| compound | space group | system | theory | charge-state +1 formation energy (E_F at the VB maximum) [eV] | charge-state 0 formation energy (E_F at the VB maximum) [eV] | charge-state -1 formation energy (E_F at the VB maximum) [eV] |
|---|---|---|---|---|---|---|
| RhGeTe3 | R-3 | Br on Te's site, in the growth that favours it most | r2SCAN+rVV10 with HSE06 band edges | 1.17 | 1.73 | 1.98 |